DFT results

## ordered Ga<sub>0.25</sub>Al<sub>0.75</sub>As<sub>0.25</sub>Sb<sub>0.75</sub> [P3m1, no. 156]
r²SCAN results
unit cell volume (8 atoms): 223.0 Å³

## Ni<sub>3</sub>Si<sub>5</sub>P [P3m1, no. 156]
r²SCAN results
cell volume V (9 atoms): 119.2 Å³

## CoPd<sub>2</sub>NiGe<sub>8</sub> [C2, no. 5]
PET-OMat-S (machine-learned potential) results
cell volume V: 394.6 Å³
number of atoms in the cell: 24

## TmTaC<sub>2</sub> [Pnma, no. 62]
r²SCAN results
unit-cell volume: 214.6 Å³
number of atoms in the cell: 16

## GdSnN [P4/nmm, no. 129]
r²SCAN results
conventional cell volume: 134.8 Å³
number of formula units Z: 2

## ordered In<sub>0.5</sub>Ga<sub>0.5</sub>Se [R3m, no. 160]
PBEsol+D3(BJ) results
cell volume (hexagonal axes): 299.8 Å³
number of atoms in the cell: 12

## YScAlInN<sub>4</sub> [P2/m, no. 10]
HSE06 results
cell volume: 92.77 Å³
number of atoms in the cell: 8

## CaCdAg<sub>4</sub>S<sub>4</sub> [C2/m, no. 12]
r²SCAN results
volume of the conventional unit cell: 407.1 Å³
number of formula units Z: 2